Sb(0001) in contact with SrHfO3(001) / r²SCAN+rVV10 with HSE06 band edges / n-type SBH: 2.19 eV
CuPd(110) in contact with anatase-type TiO2(101) / r²SCAN+rVV10 with HSE06 band edges / n-type SBH: 0.29 eV
β-Ga2O3(001) covered by AuCu3 / r²SCAN with HSE06 band edges (remark: this method failed its lab check) / n-type SBH: 1.43 eV / p-type SBH: 2.76 eV
monolayer arsenene on Ti2CCl2 / r²SCAN+rVV10 with HSE06 band edges (remark: this method failed a lab check: a barrier's change between two contacts, against spectra) / n-type SBH: 1.127 eV / p-type SBH: 0.978 eV